Simulation summary

ordered Sc0.25In0.25Al0.5N (C2/m, #12)
functional: r2SCAN meta-GGA
volume: 10.1 Å³/atom